Calculated properties

## Be1 Mo1 N2 in R3m, (0001) face
r2SCAN results
remark: may be polar
surface energy per unit area: 2.27 J/m²

## Mo4 Nb1 W1 in Cmm2, (010) face, film thickness 8.9 Å
MACE-MPA-0 (machine-learned potential) results
surface energy per unit area: 2.77 J/m²

## O2 Ta1 Ti4 in P6_3/mmc, (10-11) face
r2SCAN results
surface energy per unit area: 2.23 J/m²

## Cu1 In1 Mg2 Se4 in Cm, (20-1) face
r2SCAN+rVV10 results
surface energy per unit area: 0.55 J/m²

## B1 Be1 N4 Nd1 Si1 in P31c, (10-12) face
r2SCAN results
remark: may be polar
surface energy per unit area: 1.87 J/m²

## Ba1 Co1 Ge1 in P4/nmm, (101) face, film thickness 14.8 Å
r2SCAN results
remark: doubtful: the cell isn't fully relaxed
surface energy per unit area: 0.71 J/m²

## S4 Tm3 in Pmmm, (210) face
r2SCAN+rVV10 results
surface energy per unit area: 0.79 J/m²

## Ag2PdO2 in C2/m, (110) surface, 8.5 Å film
PBEsol results
surface energy per unit area: 1.36 J/m²